Simulation summary

According to r²SCAN+rVV10, Mg<sub>2</sub>BaP<sub>2</sub> in P-3m1 has an average volume per atom of 24.9 Å3/atom. According to r2SCAN, TiHfAl<sub>4</sub>O<sub>10</sub> in Amm2 has a mean bond length at the Hf site for 6-fold coordination of 2.076 Å. At the r2SCAN level, Rh<sub>2</sub>CoK<sub>3</sub>Se<sub>6</sub> in C2/m shows a formation enthalpy of -0.81 eV atom⁻¹. At the r2SCAN level, a neutral barium vacancy in SnZrBa<sub>2</sub>O<sub>6</sub> in Fm-3m (at the Ba-rich extreme) shows a formation energy without structural relaxation of 10.62 eV and a net magnetic moment change Δμ of 1.9 μB. According to PBEsol, TiSnSe4 in P2221 has a reciprocal of the direction-averaged inverse hole effective mass of 1.101 m_e, a G<sub>H</sub> of 8.41 GPa, an aggregate Young's modulus Y (VRH) of 21.34 GPa, a ν<sub>VRH</sub> of 0.268 and a longitudinal sound speed in the polycrystalline material of 2.368 km/s. According to optB86b-vdW, NbHfTe<sub>4</sub> in P-3m1 has an average volume per atom of 27.8 Å3/atom. According to HSE06 with spin–orbit coupling, electrons in CdIn2GeN4 in I-42m has a peak thermoelectric power factor per relaxation time at room temperature of 1.3 ×10¹⁰ W/(m K² s), a peak thermoelectric power factor per relaxation time at 600 K of 3.6 ×10¹⁰ W/(m K² s) and a peak thermoelectric power factor per relaxation time at 900 K of 6.6 ×10¹⁰ W/(m K² s). At the r²SCAN+U level, weberite-type GaNiAg<sub>2</sub>F<sub>7</sub> shows an average spin moment per Ni atom including induced moments of 2 μB. According to r2SCAN, the (11-20) surface of CaNi2Ga in P63/mmc (10.2 Å film) has an E<sub>surf</sub> of 1.43 J m⁻². At the r2SCAN level, BiIrY in P-62m shows an unscreened plasma energy of the conduction electrons of 2.28 eV, a lowest bare plasma energy over all polarisations of 1.67 eV, a lowest plasmon frequency of 14.44 eV, an opaque-surface solar absorptance α<sub>sol</sub> of 51 %, a light transmittance τ<sub>v</sub> of a 10 nm layer of 31 % and an energy width ΔE of the hyperbolic window of 0.00 eV. At the r2SCAN level, Rh<sub>4</sub>CrMg<sub>3</sub> in P4/mmm shows a mean Mg Bader volume of 5.1 Å3, a mean Cr Bader volume of 10.2 Å3 and a mean Rh Bader volume of 22.5 Å3. At the HSE06 level, Ru<sub>2</sub>K<sub>3</sub>RbO<sub>8</sub> in P-3m1 shows a calculated band gap of 2.58 eV. According to r²SCAN+rVV10 with HSE06 band edges, P63/mmc Sc2O2S(0001) on Immm Na2PtO2(011) has a VBM of the film relative to the substrate of -0.81 eV and a CBM of the film relative to the substrate of -0.75 eV. At the LDA level, CaBa<sub>2</sub>Te<sub>3</sub> in P-3m1 shows a reciprocal of the direction-averaged inverse hole effective mass of 0.325 m_e, a G<sub>H</sub> of 21.37 GPa, an aggregate Young's modulus Y (VRH) of 54.37 GPa, an elastic constant C<sub>11</sub> of 65.81 GPa and an elastic constant C<sub>12</sub> of 21.88 GPa. At the r²SCAN+rVV10 level, CuSO<sub>4</sub> in P2<sub>1</sub>/m shows an electron effective mass m* of 20.00 m_e. At the HSE06 level, antimony on the selenium site (site 1 of 3) in HgCdSeTe in P3m1 (substituted fraction x = 1/9) shows a substitutional energy of 1.56 eV.